Calculated properties

1. SbAs3Se6 (P21, No. 4): r2SCAN+rVV10 K_0 20 GPa
2. MgGeP2 (magnesium germanium diphosphide) (I-42d, No. 122): r2SCANh theoretical minimum direct band gap 2.18 eV, theoretical electronic band gap E_g with SOC included 2.18 eV, mass per unit volume 3.01 g/cc, energy relative to competing phases 3 meV/atom; vs experiment: MgGeP2 (sphalerite, F-43m): band gap = 2.0 eV, density = 2.92 g/cm³ (298 K, X-ray)
3. lanthanum bismuthide (100) contact on cadmium diphosphide (100): r2SCAN+rVV10 with HSE06 band edges (remark: this method failed a lab check: a barrier's change between two metals on one substrate) Φ_Bn 1.15 eV, Φ_Bp 0.97 eV
4. TiRh3 (Pm-3m, No. 221): PET-MAD-S 1.6 (machine-learned potential) minimum optical phonon frequency ω_min at the Γ point (imaginary modes negative) 169.7 1/cm
5. 2H-carborundum, native C interstitial, in the growth that favours it most: r2SCAN with HSE06 band edges E_f(q = +2, E_F = E_VBM) 4.01 eV, E_f(q = +1, E_F = E_VBM) 4.86 eV, E_f(q = 0, E_F = E_VBM) 6.34 eV, E_f(q = -1, E_F = E_VBM) 9.12 eV, E_f(q = -2, E_F = E_VBM) 12.10 eV
6. TiNi2Cu (Pmmn), Mg substituting for Ti, 1 in 8: HSE06 energy of substitution 1.18 eV
7. Mg15OsBr6Cl26 (C2/m, No. 12): r2SCAN+rVV10 mean atomic volume 22.8 Å³/atom
8. chi-WCo3 (10-10) surface, outermost layer 2 Co, subsurface WCo: r2SCAN surface energy σ 2.71 J m-2
9. ordered Hf0.5Ti2.5Sn2 (P4/m, No. 83): r2SCAN mean atomic volume 19.8 Å³/atom
10. TaSi2C3 (Cm): TPSS density of electronic states g(E) within roughly 0.4 eV on either side of the Fermi level 0.269 states/eV per atom
11. Fe2B2O5 (iron(II) pyroborate) (P1, No. 1): r2SCAN+U T_N 25 K, T_MF 38 K, θ_CW 4.1 K, bandwidth of the spin-wave dispersion 7.3 meV, maximum magnon velocity v_max 1.4 km s⁻¹, minimum spin-wave velocity 0.63 km s⁻¹
12. KAgHfS3 (P21/m, No. 11): HSE06 theoretical minimum direct band gap 1.87 eV, theoretical electronic band gap E_g with SOC included 1.82 eV, theoretical direct gap E_g,dir with spin-orbit coupling included 1.87 eV
13. Hf4IrAu (P4/mmm): r2SCAN avg. Im ε_inter for λ from 800 to 2500 nm 36
14. crystalline HfWN2 on amorphous zirconia, with 4.5 interfacial O atoms per nm²: r2SCAN (remark: a learned potential made the glass; this method failed its lab check) effective work function 4.244 eV
15. C14H18CdO12S2 (P-1, No. 2): r2SCAN+rVV10 average electron effective mass 2.70 m_0
16. MnCo2Ga4 (R-3m, No. 166), double counting: fixed, bands: pbesol, kelvin: 600: PBEsol+DMFT at 600 K with a fixed double counting, paramagnetic gap in the paramagnetic DMFT spectral function 0.0 eV, largest long-time local moment (z component, paramagnetic DMFT) 2.87 μB, largest unscreened (instantaneous) local moment along one axis within DMFT 3.15 μB
17. IrPTe (Pbca, No. 61), missing Te atom: r2SCAN with HSE06 band edges (remark: further charges may be stable) unpaired electron count at charge +1 1, unpaired electron count at charge 0 0.00, unpaired electron count at charge -1 1
18. NH5VSe2O7 (P21/m, No. 11): r2SCAN+U θ_CW -7.7 K
19. hexagonal molybdenum monophosphide, +2% biaxial strain in the (11-20) plane, other dimensions held: PET-OMat-S (machine-learned potential) minimum optical phonon frequency ω_min at the Γ point (imaginary modes negative) 331.1 1/cm
20. Ba3MgNb2O9 (P-3m1), start: r²SCAN: G0W0 from r2SCAN minimum direct gap from r²SCAN-based G₀W₀ 4.88 eV, G₀W₀/r²SCAN gap difference E_g(direct) − E_g(fundamental) 0.19 eV
21. C8H7N3O4 (P-1, No. 2): r2SCAN+rVV10 K_0 19 GPa
22. La2CrPt3As4 (P-4m2, No. 115): r2SCAN ħω_p 2.74 eV, root mean square (RMS) electron velocity on the Fermi surface 4.13 ×10⁵ m/s, ρ_0λ product 29.4 ×10⁻¹⁶ Ω m², smallest intraband plasma frequency 1.34 eV, maximum Drude plasma frequency 3.22 eV, ρλ along the most favorable axis 21.5 ×10⁻¹⁶ Ω m²
23. Ti8Ga4C3N (P-3m1, No. 164): r2SCAN imaginary dielectric function ε_2 (interband only) at 0.5 eV 37, imaginary dielectric function ε_2 (interband only) at 0.75 eV 33, imaginary dielectric function ε_2 (interband only) at 1 eV 24, imaginary dielectric function ε_2 (interband only) at 1.25 eV 22, imaginary dielectric function ε_2 (interband only) at 1.5 eV 20, imaginary dielectric function ε_2 (interband only) at 2 eV 22
24. CrFeIr (P-6m2, No. 187), Ir-193 Mossbauer data: r2SCAN Ir IS vs. Ir metal 0.91 mm/s
25. wurtzite AlN (P63mc), C on N's site next to Y on Al's site: HSE06 (remark: C_N–Y_Al(+4) may not be converged) trap level E_t − E_v (3+/4+) 0.37 eV, trap depth E_c − E_t (3+/4+) 5.22 eV
26. Hf2Pd2AlBi (I-42d, No. 122): r2SCAN mean atoms-in-molecules (AIM) basin volume for Hf 15.8 Å3, mean atoms-in-molecules (AIM) basin volume for Pd 27.1 Å3, mean atoms-in-molecules (AIM) basin volume for Al 11.6 Å3, mean atoms-in-molecules (AIM) basin volume for Bi 28.1 Å3
27. ZnInGaS4 (I-4, No. 82): evGW@r2SCAN theoretical bandgap 3.68 eV
28. Sr2Pd12Si7 (P-6, No. 174): r2SCAN mean atomic volume 16.0 Å³/atom
29. Sr2CaCoS6 (P21/c, No. 14): PBEsol heat of formation -1.26 eV atom⁻¹
30. C4H7ClN2Na2O4S (Imma), electrons: r2SCAN with spin–orbit coupling Seebeck coefficient at room temperature and a carrier concentration of 1e+18 cm⁻³ -626 uV/K, Seebeck coefficient at room temperature and a carrier concentration of 1e+19 cm⁻³ -428 uV/K, Seebeck coefficient at room temperature and a carrier concentration of 1e+20 cm⁻³ -230 uV/K, Seebeck coefficient at room temperature and a carrier concentration of 1e+21 cm⁻³ -58 uV/K
31. brannerite-type CdV2O6 (C2/m), interstitial Cd, in the growth that favours it most: r2SCAN with HSE06 band edges (remark: further charges may be stable) E_f(q = +2, E_F = E_VBM) -2.01 eV, E_f(q = +1, E_F = E_VBM) 0.46 eV, E_f(q = 0, E_F = E_VBM) 3.19 eV
32. Ba2ScO3Br (P4/nmm, No. 129): r2SCAN shifted to the HSE06 gap threshold energy for direct absorption of 1 per micrometer 5.67 eV, theoretical excess of the optical onset over the energy gap 0.67 eV, threshold energy for direct absorption of 10 per micrometer 6.32 eV, α_direct at λ = 589 nm 0.00 per μm, theoretical maximum power conversion efficiency of a 0.5 μm thick solar cell from direct absorption 0.0 %